DFT results

monoclinic MnV₃O₉ (manganese vanadium oxide) (space group C2/c, monoclinic) | DFT-HSE06 | calculated E_gap: 2.66 eV
monoclinic InSb₂Se (space group Cm, monoclinic) | DFT-HSE06 | calculated E_gap: 0.00 eV
monoclinic C₈H₁₈N₂NiO₆ (space group P2₁, monoclinic) | DFT-HSE06 | calculated E_gap: 5.75 eV
tetragonal TiNi₆Ge (titanium nickel germanide) (space group P4/mmm, tetragonal) | DFT-HSE06 | calculated E_gap: 0.00 eV
C5H5Cl3Hf (space group P21/m), at 1.5 GPa | HSE06+D3 | calculated E_gap: 4.86 eV
monoclinic ordered Ba₀.₂Ca₀.₈O (space group C2/m, monoclinic), constrained to the BaSr₄O₅ lattice | DFT-HSE06 | calculated E_gap: 4.58 eV
α-BaHfP₂O₈ | QSGW | calculated E_gap: 8.99 eV
monoclinic In₅AlAs₂P₂Sb₂ (space group Pm, monoclinic) | DFT-HSE06 | calculated E_gap: 0.35 eV